Simulation summary

| formula | symmetry | case | theory | remark | result | measured |
|---|---|---|---|---|---|---|
| ZrSiC2 | R3m | - | PBEsol | - | orientationally averaged effective hole mass (harmonic average) 0.783 m_0 | - |
| rock-salt NaF | Fm-3m | at 3 GPa | revPBE | doubtful | orientationally averaged effective hole mass (harmonic average) 2.626 m_0 | - |
| CdZn5O6 | P3m1 | - | PBE | doubtful: the gap is so narrow that the bands may be inverted | orientationally averaged effective hole mass (harmonic average) 0.308 m_0 | - |
| ordered Hf0.5Zr0.5O2 | R-3m | - | r2SCAN | - | orientationally averaged effective hole mass (harmonic average) 0.710 m_0 | - |
| AlBP2 | P-4m2 | under 5 GPa | r2SCAN | - | orientationally averaged effective hole mass (harmonic average) 0.318 m_0 | - |
| chalcopyrite LiGaTe2 | I-42d | - | r2SCAN | - | orientationally averaged effective hole mass (harmonic average) 0.378 m_0 | - |
| ferroelectric LiNbO3 | - | under 4 GPa | PBEsol | doubtful | orientationally averaged effective hole mass (harmonic average) 1.747 m_0 | - |
| Y2HfTiO7 | Cm | - | PW91 | - | orientationally averaged effective hole mass (harmonic average) 1.563 m_0 | - |
| ordered InCl0.5I0.5 | P4/mmm | - | r2SCAN | - | orientationally averaged effective hole mass (harmonic average) 0.235 m_0; G_VRH 5.20 GPa; polycrystalline Young's modulus (Hill) 14.19 GPa; second-order elastic constant C11 25.30 GPa; second-order elastic constant C12 20.27 GPa | - |
| NaScSe2 | R-3m | - | PW91 | - | orientationally averaged effective hole mass (harmonic average) 0.369 m_0 | - |
| α-Si3N4 | P31c | - | GFN1-xTB (tight binding) | - | orientationally averaged effective hole mass (harmonic average) 2.411 m_0 | - |
| 3C-SiC | - | under 20 GPa | PBEsol | doubtful | orientationally averaged effective hole mass (harmonic average) 0.514 m_0 | SiC (3C, F-43m) at ambient pressure: hole mass = 0.45 m_e |